Within r²SCAN, Nb2TaO6 (P4_2/mnm, #136) is found to have a mean Bader charge on tantalum atoms of 2.97 e, a mean Bader charge on niobium atoms of 2.32 e and a mean Bader charge on oxygen atoms of -1.27 e.

PtBa6Sb2N (P2_1/c, #14) was studied in r2SCAN+rVV10, where its mean Bader charge on barium atoms equals 1.21 e, its mean Bader charge on platinum atoms equals -1.65 e, its mean Bader charge on antimony atoms equals -1.89 e and its mean Bader charge on nitrogen atoms equals -1.84 e.

Tl9SmTe6 (I4/m) was studied in r2SCAN+rVV10, where its mean Bader charge on thallium atoms equals 0.39 e, its mean Bader charge on samarium atoms equals 1.73 e and its mean Bader charge on tellurium atoms equals -0.88 e.

Within r²SCAN, IrMn4Zr5 (P4/mmm, #123) is found to have a mean Bader charge on zirconium atoms of 0.93 e, a mean Bader charge on manganese atoms of -0.73 e and a mean Bader charge on iridium atoms of -1.74 e.

Within r²SCAN, Ir5Ni (Amm2, #38) is found to have a mean Bader charge on nickel atoms of 0.36 e and a mean Bader charge on iridium atoms of -0.07 e.

CoNi2Rb2S4 (Fmmm, #69) was studied in r²SCAN, where its mean Bader charge on rubidium atoms equals 0.82 e, its mean Bader charge on nickel atoms equals 0.47 e, its mean Bader charge on cobalt atoms equals 0.61 e and its mean Bader charge on sulfur atoms equals -0.80 e.

CdBrCl (P3m1, #156) was studied in r2SCAN+rVV10, where its mean Bader charge on cadmium atoms equals 1.15 e, its mean Bader charge on bromine atoms equals -0.53 e and its mean Bader charge on chlorine atoms equals -0.62 e.

Within r²SCAN, PtScP (Pnma, #62) is found to have a mean Bader charge on scandium atoms of 1.64 e, a mean Bader charge on platinum atoms of -0.81 e and a mean Bader charge on phosphorus atoms of -0.82 e.

Within r2SCAN+U, AuNpP2O8 (P-1, #2) is found to have a mean Bader charge on gold atoms of 0.58 e, a mean Bader charge on neptunium atoms of 2.92 e, a mean Bader charge on phosphorus atoms of 3.89 e and a mean Bader charge on oxygen atoms of -1.41 e.

ZnZr2 (I4/mmm, #139) was studied in r²SCAN, where its mean Bader charge on zinc atoms equals -1.21 e.

Within r²SCAN, AlPtMg (Pnma, #62) is found to have a mean Bader charge on magnesium atoms of 1.61 e, a mean Bader charge on platinum atoms of -3.45 e and a mean Bader charge on aluminum atoms of 1.84 e.

Within r²SCAN, Ru2ZrSc3 (P4/mmm, #123) is found to have a mean Bader charge on scandium atoms of 1.39 e, a mean Bader charge on zirconium atoms of -0.51 e and a mean Bader charge on ruthenium atoms of -1.84 e.

Within r²SCAN, YMn6Ge6 (P6/mmm) is found to have a mean Bader charge on yttrium atoms of 1.62 e, a mean Bader charge on manganese atoms of 0.26 e and a mean Bader charge on germanium atoms of -0.53 e.

Within r²SCAN, GaAu4 (Cmmm, #65) is found to have a mean Bader charge on gold atoms of -0.21 e and a mean Bader charge on gallium atoms of 0.85 e.

Within r²SCAN, Zn2NiZr (F-43m, #216) is found to have a mean Bader charge on zirconium atoms of 1.41 e, a mean Bader charge on nickel atoms of -0.89 e and a mean Bader charge on zinc atoms of -0.26 e.

Within r²SCAN, Mg2ZrCo (P4mm) is found to have a mean Bader charge on magnesium atoms of 0.82 e, a mean Bader charge on zirconium atoms of 0.63 e and a mean Bader charge on cobalt atoms of -2.28 e.